We ran r2SCAN with spin–orbit coupling on hole-type charge carriers in Rb₂CaH₄ [I4/mmm, no. 139] and found that its Seebeck coefficient at 300 K (doping 1e+18 per cm³) is 718 μV/K, its Seebeck coefficient at 300 K (doping 1e+19 per cm³) is 520 μV/K, its Seebeck coefficient at 300 K (doping 1e+20 per cm³) is 322 μV/K and its Seebeck coefficient at 300 K (doping 1e+21 per cm³) is 129 μV/K.
We ran r2SCAN with spin–orbit coupling on holes in PrBi2O4Br [P4/mmm] and found that its Seebeck coefficient at 300 K (doping 1e+18 per cm³) is 588 μV/K, its Seebeck coefficient at 300 K (doping 1e+19 per cm³) is 391 μV/K, its Seebeck coefficient at 300 K (doping 1e+20 per cm³) is 203 μV/K and its Seebeck coefficient at 300 K (doping 1e+21 per cm³) is 77 μV/K.
When electrons in SrTe3O8 [P42/m] is calculated with r2SCAN with spin–orbit coupling, the Seebeck coefficient at 300 K (doping 1e+18 per cm³) is -538 μV/K, the Seebeck coefficient at 300 K (doping 1e+19 per cm³) is -342 μV/K, the Seebeck coefficient at 300 K (doping 1e+20 per cm³) is -163 μV/K and the Seebeck coefficient at 300 K (doping 1e+21 per cm³) is -53 μV/K.
We ran r2SCAN with spin–orbit coupling on hole-type charge carriers in Cu₂ZnSiTe₂Se₂ [Fmm2, no. 42] (remark: The undoped crystal's own electrons and holes change the coefficient by 10 μV/K or more up to 10¹⁹ per cm³ at 600 K and up to 10¹⁹ at 900 K, and the second set's often at heavier doping and lower temperature too. Those values, of which some even have their sign reversed, hang on the gap, and on giving electrons and holes the same relaxation time. r2SCAN usually makes a gap too narrow. HSE06 gives these bands a gap of 0.85 eV) and found that its Seebeck coefficient at 300 K (doping 1e+18 per cm³) is 414 μV/K, its Seebeck coefficient at 300 K (doping 1e+19 per cm³) is 233 μV/K, its Seebeck coefficient at 300 K (doping 1e+20 per cm³) is 112 μV/K and its Seebeck coefficient at 300 K (doping 1e+21 per cm³) is 61 μV/K.
We ran HSE06 with spin–orbit coupling on negative charge carriers (e⁻) in Sr₄SbPO [I4mm, no. 107] and found that its Seebeck coefficient at 300 K (doping 1e+18 per cm³) is -351 μV/K, its Seebeck coefficient at 300 K (doping 1e+19 per cm³) is -167 μV/K and its Seebeck coefficient at 300 K (doping 1e+20 per cm³) is -50 μV/K.
When hole-type charge carriers in La₂Mo₂O₉ [P1, no. 1] is calculated with HSE06 with spin–orbit coupling (remark: The holes are so heavy that they may hop rather than move in bands, which the calculation assumes), the Seebeck coefficient at 300 K (doping 1e+18 per cm³) is 743 μV/K, the Seebeck coefficient at 300 K (doping 1e+19 per cm³) is 545 μV/K, the Seebeck coefficient at 300 K (doping 1e+20 per cm³) is 347 μV/K and the Seebeck coefficient at 300 K (doping 1e+21 per cm³) is 152 μV/K.
We ran HSE06 with spin–orbit coupling on negative charge carriers (e⁻) in Ca₃MoO₆ [C2/m, no. 12] and found that its Seebeck coefficient at 300 K (doping 1e+18 per cm³) is -576 μV/K, its Seebeck coefficient at 300 K (doping 1e+19 per cm³) is -380 μV/K, its Seebeck coefficient at 300 K (doping 1e+20 per cm³) is -202 μV/K and its Seebeck coefficient at 300 K (doping 1e+21 per cm³) is -92 μV/K.
We ran HSE06 with spin–orbit coupling on electrons in LaGaO3 [Imma] and found that its Seebeck coefficient at 300 K (doping 1e+18 per cm³) is -380 μV/K, its Seebeck coefficient at 300 K (doping 1e+19 per cm³) is -191 μV/K and its Seebeck coefficient at 300 K (doping 1e+20 per cm³) is -58 μV/K.
We ran r2SCAN with spin–orbit coupling on negative charge carriers (e⁻) in Ag₂HgSiTeS₃ [Cm, no. 8] (remark: The undoped crystal's own electrons and holes change the coefficient by 10 μV/K or more up to 10¹⁸ per cm³ at 600 K and up to 10¹⁹ at 900 K, and the second set's often at heavier doping and lower temperature too. Those values hang on the gap, and on giving electrons and holes the same relaxation time. r2SCAN usually makes a gap too narrow. HSE06 gives these bands a gap of 1.09 eV) and found that its Seebeck coefficient at 300 K (doping 1e+18 per cm³) is -292 μV/K, its Seebeck coefficient at 300 K (doping 1e+19 per cm³) is -120 μV/K and its Seebeck coefficient at 300 K (doping 1e+20 per cm³) is -44 μV/K.
We ran HSE06 with spin–orbit coupling on electrons in CaMgZnF6 [P-31c] and found that its Seebeck coefficient at 300 K (doping 1e+18 per cm³) is -417 μV/K, its Seebeck coefficient at 300 K (doping 1e+19 per cm³) is -224 μV/K and its Seebeck coefficient at 300 K (doping 1e+20 per cm³) is -72 μV/K.
We ran HSE06 with spin–orbit coupling on hole-type charge carriers in BaPdAs₂ [Cmcm, no. 63] and found that its Seebeck coefficient at 300 K (doping 1e+18 per cm³) is 0 μV/K, its Seebeck coefficient at 300 K (doping 1e+19 per cm³) is 0 μV/K, its Seebeck coefficient at 300 K (doping 1e+20 per cm³) is 0 μV/K and its Seebeck coefficient at 300 K (doping 1e+21 per cm³) is 4 μV/K.
When negative charge carriers (e⁻) in C₃H₁₀CaCl₂N₂O₄ [P1̄, no. 2] is calculated with HSE06 with spin–orbit coupling (remark: The electrons are so heavy that they may hop rather than move in bands, which the calculation assumes), the Seebeck coefficient at 300 K (doping 1e+18 per cm³) is -709 μV/K, the Seebeck coefficient at 300 K (doping 1e+19 per cm³) is -511 μV/K, the Seebeck coefficient at 300 K (doping 1e+20 per cm³) is -313 μV/K and the Seebeck coefficient at 300 K (doping 1e+21 per cm³) is -117 μV/K.
We ran r2SCAN with spin–orbit coupling on hole-type charge carriers in Nd₂O₂S [P3̄m1, no. 164] and found that its Seebeck coefficient at 300 K (doping 1e+18 per cm³) is 561 μV/K, its Seebeck coefficient at 300 K (doping 1e+19 per cm³) is 366 μV/K, its Seebeck coefficient at 300 K (doping 1e+20 per cm³) is 190 μV/K and its Seebeck coefficient at 300 K (doping 1e+21 per cm³) is 70 μV/K.
We ran HSE06 with spin–orbit coupling on hole-type charge carriers in SrTa₄O₁₁ [P6₃22, no. 182] and found that its Seebeck coefficient at 300 K (doping 1e+18 per cm³) is 548 μV/K, its Seebeck coefficient at 300 K (doping 1e+19 per cm³) is 353 μV/K, its Seebeck coefficient at 300 K (doping 1e+20 per cm³) is 184 μV/K and its Seebeck coefficient at 300 K (doping 1e+21 per cm³) is 102 μV/K.
We ran r2SCAN with spin–orbit coupling on negative charge carriers (e⁻) in double perovskite Ba₂LuTaO₆ and found that its Seebeck coefficient at 300 K (doping 1e+18 per cm³) is -537 μV/K, its Seebeck coefficient at 300 K (doping 1e+19 per cm³) is -342 μV/K, its Seebeck coefficient at 300 K (doping 1e+20 per cm³) is -169 μV/K and its Seebeck coefficient at 300 K (doping 1e+21 per cm³) is -70 μV/K.
We ran HSE06 with spin–orbit coupling on hole-type charge carriers in Ca₂AlF₇ [Pnma, no. 62] (remark: The holes are so heavy that they may hop rather than move in bands, which the calculation assumes) and found that its Seebeck coefficient at 300 K (doping 1e+18 per cm³) is 795 μV/K, its Seebeck coefficient at 300 K (doping 1e+19 per cm³) is 596 μV/K, its Seebeck coefficient at 300 K (doping 1e+20 per cm³) is 397 μV/K and its Seebeck coefficient at 300 K (doping 1e+21 per cm³) is 194 μV/K.
We ran r2SCAN with spin–orbit coupling on hole-type charge carriers in Nb₂Ir₂InSb [I4̄2d, no. 122] (remark: The undoped crystal's own electrons and holes change the coefficient by 10 μV/K or more up to 10¹⁸ per cm³ at 600 K and up to 10¹⁹ at 900 K, and the second set's often at heavier doping and lower temperature too. Those values, of which some even have their sign reversed, hang on the gap, and on giving electrons and holes the same relaxation time. HSE06 gives these bands a gap of 1.00 eV) and found that its Seebeck coefficient at 300 K (doping 1e+18 per cm³) is 450 μV/K, its Seebeck coefficient at 300 K (doping 1e+19 per cm³) is 256 μV/K, its Seebeck coefficient at 300 K (doping 1e+20 per cm³) is 97 μV/K and its Seebeck coefficient at 300 K (doping 1e+21 per cm³) is 56 μV/K.
We ran HSE06 with spin–orbit coupling on negative charge carriers (e⁻) in Bi₂MgSnO₆ [R3, no. 146] and found that its Seebeck coefficient at 300 K (doping 1e+18 per cm³) is -564 μV/K, its Seebeck coefficient at 300 K (doping 1e+19 per cm³) is -367 μV/K, its Seebeck coefficient at 300 K (doping 1e+20 per cm³) is -183 μV/K and its Seebeck coefficient at 300 K (doping 1e+21 per cm³) is -54 μV/K.
We ran r2SCAN with spin–orbit coupling on hole-type charge carriers in Nb₃TeCl₇ [P3̄m1, no. 164] (remark: The undoped crystal's own electrons and holes change the coefficient by 10 μV/K or more up to 10¹⁸ per cm³ at 600 K and up to 10²⁰ at 900 K, and the second set's often at heavier doping and lower temperature too. Those values, of which some even have their sign reversed, hang on the gap, and on giving electrons and holes the same relaxation time. r2SCAN usually makes a gap too narrow. HSE06 gives these bands a gap of 1.57 eV; The holes are so heavy that they may hop rather than move in bands, which the calculation assumes) and found that its Seebeck coefficient at 300 K (doping 1e+18 per cm³) is 679 μV/K, its Seebeck coefficient at 300 K (doping 1e+19 per cm³) is 480 μV/K, its Seebeck coefficient at 300 K (doping 1e+20 per cm³) is 283 μV/K and its Seebeck coefficient at 300 K (doping 1e+21 per cm³) is 92 μV/K.
We ran HSE06 with spin–orbit coupling on hole-type charge carriers in In₂HfS₃ [P2₁/m, no. 11] and found that its Seebeck coefficient at 300 K (doping 1e+18 per cm³) is 68 μV/K, its Seebeck coefficient at 300 K (doping 1e+19 per cm³) is 222 μV/K and its Seebeck coefficient at 300 K (doping 1e+20 per cm³) is 78 μV/K.
When negative charge carriers (e⁻) in AgBiS₂ [R3̄m, no. 166] is calculated with HSE06 with spin–orbit coupling, the Seebeck coefficient at 300 K (doping 1e+18 per cm³) is -449 μV/K, the Seebeck coefficient at 300 K (doping 1e+19 per cm³) is -259 μV/K, the Seebeck coefficient at 300 K (doping 1e+20 per cm³) is -89 μV/K and the Seebeck coefficient at 300 K (doping 1e+21 per cm³) is -31 μV/K.
We ran HSE06 with spin–orbit coupling on negative charge carriers (e⁻) in β′-MoO₃ and found that its Seebeck coefficient at 300 K (doping 1e+18 per cm³) is -560 μV/K, its Seebeck coefficient at 300 K (doping 1e+19 per cm³) is -365 μV/K, its Seebeck coefficient at 300 K (doping 1e+20 per cm³) is -186 μV/K and its Seebeck coefficient at 300 K (doping 1e+21 per cm³) is -38 μV/K.
When hole-type charge carriers in Cd₃O₂Cl₂ [P2₁/c, no. 14] is calculated with r2SCAN with spin–orbit coupling, the Seebeck coefficient at 300 K (doping 1e+18 per cm³) is 628 μV/K, the Seebeck coefficient at 300 K (doping 1e+19 per cm³) is 430 μV/K, the Seebeck coefficient at 300 K (doping 1e+20 per cm³) is 239 μV/K and the Seebeck coefficient at 300 K (doping 1e+21 per cm³) is 91 μV/K.
When negative charge carriers (e⁻) in NaBeB₃O₆ [Pna2₁, no. 33] is calculated with HSE06 with spin–orbit coupling, the Seebeck coefficient at 300 K (doping 1e+18 per cm³) is -433 μV/K, the Seebeck coefficient at 300 K (doping 1e+19 per cm³) is -240 μV/K and the Seebeck coefficient at 300 K (doping 1e+20 per cm³) is -82 μV/K.
When negative charge carriers (e⁻) in GaNbO₄ [I4̄, no. 82] is calculated with r2SCAN with spin–orbit coupling, the Seebeck coefficient at 300 K (doping 1e+18 per cm³) is -620 μV/K, the Seebeck coefficient at 300 K (doping 1e+19 per cm³) is -423 μV/K, the Seebeck coefficient at 300 K (doping 1e+20 per cm³) is -234 μV/K and the Seebeck coefficient at 300 K (doping 1e+21 per cm³) is -100 μV/K.
We ran r2SCAN with spin–orbit coupling on hole-type charge carriers in K₄CdAs₂ [R3̄m, no. 166] (remark: The undoped crystal's own electrons and holes change the coefficient by 10 μV/K or more up to 10¹⁹ per cm³ at 900 K, and the second set's often at heavier doping and lower temperature too. Those values, of which some even have their sign reversed, hang on the gap, and on giving electrons and holes the same relaxation time. r2SCAN usually makes a gap too narrow. HSE06 gives these bands a gap of 1.28 eV) and found that its Seebeck coefficient at 300 K (doping 1e+18 per cm³) is 743 μV/K, its Seebeck coefficient at 300 K (doping 1e+19 per cm³) is 544 μV/K, its Seebeck coefficient at 300 K (doping 1e+20 per cm³) is 347 μV/K and its Seebeck coefficient at 300 K (doping 1e+21 per cm³) is 153 μV/K.
We ran HSE06 with spin–orbit coupling on negative charge carriers (e⁻) in SrTiO₃ [P4mm, no. 99] and found that its Seebeck coefficient at 300 K (doping 1e+18 per cm³) is -508 μV/K, its Seebeck coefficient at 300 K (doping 1e+19 per cm³) is -314 μV/K, its Seebeck coefficient at 300 K (doping 1e+20 per cm³) is -154 μV/K and its Seebeck coefficient at 300 K (doping 1e+21 per cm³) is -74 μV/K.
When hole-type charge carriers in ZnInAlSe₄ [I4̄, no. 82] is calculated with HSE06 with spin–orbit coupling, the Seebeck coefficient at 300 K (doping 1e+18 per cm³) is 480 μV/K, the Seebeck coefficient at 300 K (doping 1e+19 per cm³) is 295 μV/K, the Seebeck coefficient at 300 K (doping 1e+20 per cm³) is 155 μV/K and the Seebeck coefficient at 300 K (doping 1e+21 per cm³) is 63 μV/K.
When negative charge carriers (e⁻) in Sr₃Al₂P₄ [C2/c, no. 15] is calculated with HSE06 with spin–orbit coupling, the Seebeck coefficient at 300 K (doping 1e+18 per cm³) is -460 μV/K, the Seebeck coefficient at 300 K (doping 1e+19 per cm³) is -265 μV/K, the Seebeck coefficient at 300 K (doping 1e+20 per cm³) is -106 μV/K and the Seebeck coefficient at 300 K (doping 1e+21 per cm³) is -62 μV/K.
We ran r2SCAN with spin–orbit coupling on holes in C2H2N8O3Pb [C2/c] and found that its Seebeck coefficient at 300 K (doping 1e+18 per cm³) is 725 μV/K, its Seebeck coefficient at 300 K (doping 1e+19 per cm³) is 526 μV/K, its Seebeck coefficient at 300 K (doping 1e+20 per cm³) is 328 μV/K and its Seebeck coefficient at 300 K (doping 1e+21 per cm³) is 129 μV/K.
We ran HSE06 with spin–orbit coupling on negative charge carriers (e⁻) in Au₄SnP₁₀ [R3m, no. 160] and found that its Seebeck coefficient at 300 K (doping 1e+18 per cm³) is 1 μV/K, its Seebeck coefficient at 300 K (doping 1e+19 per cm³) is -3 μV/K and its Seebeck coefficient at 300 K (doping 1e+20 per cm³) is -26 μV/K.
We ran HSE06 with spin–orbit coupling on negative charge carriers (e⁻) in Sn₃O₄ [P4₂/mbc, no. 135] and found that its Seebeck coefficient at 300 K (doping 1e+18 per cm³) is -348 μV/K, its Seebeck coefficient at 300 K (doping 1e+19 per cm³) is -164 μV/K, its Seebeck coefficient at 300 K (doping 1e+20 per cm³) is -47 μV/K and its Seebeck coefficient at 300 K (doping 1e+21 per cm³) is -45 μV/K.